Q: What does r²SCAN give for ScTlS₂ (P6₃/mmc)?
A: The vibrational entropy at 50 K is 27.2 J/(mol K), the vibrational entropy at 100 K is 58.8 J/(mol K), the vibrational entropy at 200 K is 110.8 J/(mol K), the vibrational entropy at 298 K is 146.8 J/(mol K), the vibrational entropy at 600 K is 214.0 J/(mol K) and the vibrational entropy at 1000 K is 264.4 J/(mol K).

Task: estimate the r²SCAN result for Nb₄SnBa₆O₁₈ (R3̄m).
Answer: vibrational entropy at 50 K 55 J/(mol K), vibrational entropy at 100 K 194 J/(mol K), vibrational entropy at 200 K 467 J/(mol K), vibrational entropy at 298 K 682 J/(mol K), vibrational entropy at 600 K 1131 J/(mol K) and vibrational entropy at 1000 K 1485 J/(mol K)

Task: estimate the r²SCAN result for Y2SiO4S (Pbcm).
Answer: vibrational entropy at 50 K 8.0 J/(mol K), vibrational entropy at 100 K 36.0 J/(mol K), vibrational entropy at 200 K 100.0 J/(mol K), vibrational entropy at 298 K 153.6 J/(mol K), vibrational entropy at 600 K 269.6 J/(mol K) and vibrational entropy at 1000 K 365.6 J/(mol K)

Task: estimate the r²SCAN result for Lu₄Ba₃O₉ (R3).
Answer: vibrational entropy at 50 K 53 J/(mol K), vibrational entropy at 100 K 150 J/(mol K), vibrational entropy at 200 K 320 J/(mol K), vibrational entropy at 298 K 446 J/(mol K), vibrational entropy at 600 K 702 J/(mol K) and vibrational entropy at 1000 K 901 J/(mol K)

Task: estimate the r²SCAN result for MgTaN2 (I41/amd).
Answer: vibrational entropy at 50 K 4.0 J/(mol K), vibrational entropy at 100 K 16.0 J/(mol K), vibrational entropy at 200 K 43.2 J/(mol K), vibrational entropy at 298 K 68.8 J/(mol K), vibrational entropy at 600 K 127.2 J/(mol K) and vibrational entropy at 1000 K 175.6 J/(mol K)

Task: estimate the r²SCAN result for Sr₂H₃I (P3̄m1).
Answer: vibrational entropy at 50 K 24.6 J/(mol K), vibrational entropy at 100 K 63.0 J/(mol K), vibrational entropy at 200 K 113.4 J/(mol K), vibrational entropy at 298 K 150.0 J/(mol K), vibrational entropy at 600 K 231.6 J/(mol K) and vibrational entropy at 1000 K 301.2 J/(mol K)

Task: estimate the r²SCAN+rVV10 result for BiS₂ (C2/m).
Answer: vibrational entropy at 50 K 19.5 J/(mol K), vibrational entropy at 100 K 45.3 J/(mol K), vibrational entropy at 200 K 84.9 J/(mol K), vibrational entropy at 298 K 111.6 J/(mol K), vibrational entropy at 600 K 162.0 J/(mol K) and vibrational entropy at 1000 K 199.8 J/(mol K)

Q: What does r²SCAN+rVV10 give for PdSb₂F₁₂ (P1̄)?
A: The vibrational entropy at 50 K is 46 J/(mol K), the vibrational entropy at 100 K is 125 J/(mol K), the vibrational entropy at 200 K is 267 J/(mol K), the vibrational entropy at 298 K is 380 J/(mol K), the vibrational entropy at 600 K is 610 J/(mol K) and the vibrational entropy at 1000 K is 794 J/(mol K).